Calculated properties

r2SCAN+U shifted to the HSE06 gap run on Mn3O4F2 in P-1 finished: refractive index at long wavelengths = 2.34, electronic permittivity = 5.49, refractive index at 589 nm = 2.56, birefringence at long wavelengths = 0.190, birefringence at 589 nm = 0.139, onset of direct absorption at 1 per μm = 2.55 eV
r2SCAN+rVV10 shifted to the HSE06 gap run on CdInBr3 in No. 62 finished: refractive index at long wavelengths = 2.23, electronic permittivity = 4.96, refractive index at 589 nm = 2.36, birefringence at long wavelengths = 0.007, birefringence at 589 nm = 0.027, Abbe number = 12
r2SCAN+rVV10 shifted to the HSE06 gap run on Na2CeGeTe4 in No. 10 finished: refractive index at long wavelengths = 3.31, electronic permittivity = 11.0, refractive index at 589 nm = 3.20, birefringence at long wavelengths = 0.611, birefringence at 589 nm = 0.312, onset of direct absorption at 1 per μm = 0.93 eV
r2SCAN+rVV10 shifted to the HSE06 gap run on holmium tribromide in No. 12 finished: refractive index at long wavelengths = 1.87, electronic permittivity = 3.49, refractive index at 589 nm = 1.91, birefringence at long wavelengths = 0.028, birefringence at 589 nm = 0.032, Abbe number = 28
r2SCAN+rVV10 shifted to the HSE06 gap run on CsRbKH3 in No. 11 finished: refractive index at long wavelengths = 1.65, electronic permittivity = 2.71, refractive index at 589 nm = 1.70, birefringence at long wavelengths = 0.015, birefringence at 589 nm = 0.018, Abbe number = 17
r2SCAN+rVV10 shifted to the HSE06 gap run on Cu2ZrSe3 in No. 11 finished: refractive index at long wavelengths = 3.10, electronic permittivity = 9.58, refractive index at 589 nm = 3.23, birefringence at long wavelengths = 0.555, birefringence at 589 nm = 0.935, onset of direct absorption at 1 per μm = 1.09 eV
r2SCAN+rVV10 shifted to the HSE06 gap run on Na3CuBr4 in No. 121 finished: refractive index at long wavelengths = 1.63, electronic permittivity = 2.67, refractive index at 589 nm = 1.66, birefringence at long wavelengths = 0.004, birefringence at 589 nm = 0.004, Abbe number = 29
r2SCAN shifted to the HSE06 gap run on Ca3CdF8 in Pm-3m finished: refractive index at long wavelengths = 1.49, electronic permittivity = 2.23, refractive index at 589 nm = 1.50, Abbe number = 93, onset of direct absorption at 1 per μm = 7.93 eV, calculated onset above band gap = 0.61 eV
r2SCAN shifted to the HSE06 gap run on AuAsP2O8 in C2/m finished: refractive index at long wavelengths = 1.73, electronic permittivity = 2.99, refractive index at 589 nm = 1.76, birefringence at long wavelengths = 0.080, birefringence at 589 nm = 0.102, Abbe number = 26
r2SCAN shifted to the HSE06 gap run on K3AmF8 in I4/mmm finished: refractive index at long wavelengths = 1.58, electronic permittivity = 2.51, refractive index at 589 nm = 1.63, birefringence at long wavelengths = 0.016, birefringence at 589 nm = 0.029, onset of direct absorption at 1 per μm = 3.17 eV
r2SCAN shifted to the HSE06 gap run on beta-tridymite silicon(IV) oxide in No. 194 finished: refractive index at long wavelengths = 1.40, electronic permittivity = 1.97, refractive index at 589 nm = 1.41, birefringence at long wavelengths = 0.000, birefringence at 589 nm = 0.000, Abbe number = 88; vs observed: refractive index 1.47 (tridymite, mean index, high-temperature form); SiO2 (amorphous): electronic permittivity 2.15 (high-frequency dielectric constant); SiO2 (quartz (amethyst), P3121): size of the birefringence 0.009 (single crystal)
r2SCAN+rVV10 shifted to the HSE06 gap run on Rb2Mg3S4 in No. 72 finished: refractive index at long wavelengths = 1.92, electronic permittivity = 3.68, refractive index at 589 nm = 1.97, birefringence at long wavelengths = 0.006, birefringence at 589 nm = 0.006, Abbe number = 24
r2SCAN+rVV10 shifted to the HSE06 gap run on C15H19CoO in No. 2 finished: refractive index at long wavelengths = 1.79, electronic permittivity = 3.19, refractive index at 589 nm = 1.84, birefringence at long wavelengths = 0.185, birefringence at 589 nm = 0.251, Abbe number = 19
r2SCAN shifted to the HSE06 gap run on Eu2Te4O11 in C2/c finished: refractive index at long wavelengths = 2.08, electronic permittivity = 4.31, refractive index at 589 nm = 2.21, birefringence at long wavelengths = 0.166, birefringence at 589 nm = 0.168, onset of direct absorption at 1 per μm = 2.62 eV
r2SCAN+U shifted to the HSE06 gap run on RbBe2CrF8 in No. 148 finished: refractive index at long wavelengths = 1.41, electronic permittivity = 1.99, refractive index at 589 nm = 1.42, birefringence at long wavelengths = 0.004, birefringence at 589 nm = 0.004, Abbe number = 87
r2SCAN shifted to the HSE06 gap run on Sr2YBiO6 in No. 225 finished: refractive index at long wavelengths = 1.94, electronic permittivity = 3.76, refractive index at 589 nm = 1.98, Abbe number = 31, onset of direct absorption at 1 per μm = 4.82 eV, calculated onset above band gap = 0.76 eV
r2SCAN+rVV10 shifted to the HSE06 gap run on magnesium telluride in No. 166 finished: refractive index at long wavelengths = 2.19, electronic permittivity = 4.78, refractive index at 589 nm = 2.31, birefringence at long wavelengths = 0.032, birefringence at 589 nm = 0.038, Abbe number = 13
r2SCAN+U+rVV10 shifted to the HSE06 gap run on K3V2Cl7 in No. 139 finished: refractive index at long wavelengths = 1.70, electronic permittivity = 2.87, refractive index at 589 nm = 1.72, birefringence at long wavelengths = 0.002, birefringence at 589 nm = 0.003, Abbe number = 42
r2SCAN shifted to the HSE06 gap run on barium chromate(VI) in No. 62 finished: refractive index at long wavelengths = 2.02, electronic permittivity = 4.10, refractive index at 589 nm = 2.09, birefringence at long wavelengths = 0.042, birefringence at 589 nm = 0.044, Abbe number = 21; vs observed: refractive index 1.96 (hashemite, at 589 nm, orthorhombic)
r2SCAN+U shifted to the HSE06 gap run on Ca2AlMoO5 in No. 9 finished: refractive index at long wavelengths = 1.97, electronic permittivity = 3.88, refractive index at 589 nm = 2.03, birefringence at long wavelengths = 0.080, birefringence at 589 nm = 0.102, onset of direct absorption at 1 per μm = 3.33 eV
r2SCAN+rVV10 shifted to the HSE06 gap run on K2MgHf2Se6 in C2/m finished: refractive index at long wavelengths = 2.47, electronic permittivity = 6.12, refractive index at 589 nm = 2.74, birefringence at long wavelengths = 0.250, birefringence at 589 nm = 0.422, onset of direct absorption at 1 per μm = 2.76 eV
r2SCAN shifted to the HSE06 gap run on RaReO4 in I41/a finished: refractive index at long wavelengths = 1.96, electronic permittivity = 3.84, refractive index at 589 nm = 2.14, birefringence at long wavelengths = 0.116, birefringence at 589 nm = 0.094, onset of direct absorption at 1 per μm = 2.18 eV
r2SCAN+U shifted to the HSE06 gap run on V3OF5 in No. 12 finished: refractive index at long wavelengths = 3.23, electronic permittivity = 10.4, refractive index at 589 nm = 1.36, birefringence at long wavelengths = 2.292, birefringence at 589 nm = 0.577, onset of direct absorption at 1 per μm = 0.47 eV
r2SCAN shifted to the HSE06 gap run on Ca2AsPO7 in No. 8 finished: refractive index at long wavelengths = 1.65, electronic permittivity = 2.71, refractive index at 589 nm = 1.66, birefringence at long wavelengths = 0.023, birefringence at 589 nm = 0.024, Abbe number = 65